DFT results

CoRh8 [I4/mmm, no. 139]; DFT (r2SCAN); net moment per formula unit 0.00 μB
Mn5Ga2 [I4/mmm, no. 139]; DFT-PBEsol; net moment per formula unit 0.00 μB
Zn4SeS3 [P6_3mc, no. 186]; DFT (r2SCAN); net moment per formula unit 0.00 μB
Eu2BeSi3 [P6/mmm, no. 191]; DFT (r2SCAN); net moment per formula unit 14.21 μB
Mn3Al2Si3 [P-1]; DFT (r2SCAN); net moment per formula unit 0.00 μB
Ba3InS4Cl [I4/mcm]; DFT-PBE; net moment per formula unit 0.00 μB
Sc8Te [P-62m]; DFT (r2SCAN); net moment per formula unit 0.00 μB
MnFeGe [Pmmn, no. 59]; DFT (LDA) (remark: other calculations of this phase find no net moment); net moment per formula unit 4.43 μB
Na2MnGeO4 [Pc, no. 7]; r²SCAN+U; net moment per formula unit 0.00 μB
MnP-type PdGe [Pnma, no. 62]; revTPSS; net moment per formula unit 0.00 μB
Y2ZnGa2 [C2/m, no. 12]; DFT (r2SCAN); net moment per formula unit 0.55 μB
FeCo4Zn5 [P4/mmm, no. 123]; r²SCAN+rVV10 (remark: another spin order may be lower); net moment per formula unit 9.04 μB
CsK2P11 [C2, no. 5]; r²SCAN+rVV10; net moment per formula unit 0.00 μB
double perovskite Sr2CoNbO6 [Fm-3m, no. 225]; r²SCAN+U; net moment per formula unit 0.00 μB
HfZrVS6 [P3m1, no. 156]; PBE+D3(BJ) (remark: another spin order may be lower); net moment per formula unit 1.02 μB
Na3LiGa4Si8O24 [P2, no. 3]; hybrid DFT (HSE06); net moment per formula unit 0.00 μB
NbO2Cl [P21/m]; r²SCAN+rVV10; net moment per formula unit 0.00 μB
L12 Ni3Pt [Pm-3m]; LAK; net moment per formula unit 3.05 μB
MgCrPBr [Pmm2]; RPBE (remark: another spin order may be lower); net moment per formula unit 4.0 μB
Cu3ScO6 [R-3m, no. 166]; DFT (r2SCAN); net moment per formula unit 0.00 μB
LaEuAl2O6 [Fm-3m, no. 225]; DFT (r2SCAN); net moment per formula unit 6.0 μB
TiB2O5 [P2_1/c, no. 14]; DFT (r2SCAN); net moment per formula unit 0.00 μB
Cs2CrTiCl6 [C2/m]; r²SCAN+rVV10 (remark: the magnetic order is undecided); net moment per formula unit 0.00 μB
FeNiSbI [P3m1, no. 156]; DFT-PBEsol (remark: another spin order may be lower); net moment per formula unit 1.13 μB
BaFeO2Br [C2/m, no. 12]; r²SCAN+U; net moment per formula unit 0.00 μB
NaNbSe2 [P6_3/mmc, no. 194]; optB86b-vdW; net moment per formula unit 0.00 μB
V2TcO6Cl2 [P-3m1, no. 164]; r²SCAN+rVV10; net moment per formula unit 0.00 μB
Pb24Ti7SiO40 [P1, no. 1]; r²SCANh; net moment per formula unit 0.00 μB
FeVO3 [Pna2_1, no. 33]; r²SCAN+U; net moment per formula unit 0.00 μB
GdTa3O9 [P321, no. 150]; DFT-PBE; net moment per formula unit 7.00 μB
EuLiP [P6_3/mmc, no. 194]; hybrid DFT (HSE06); net moment per formula unit 7.00 μB
Au4PaSb3P8F48 [P-1, no. 2]; HSE06+D3; net moment per formula unit 0.00 μB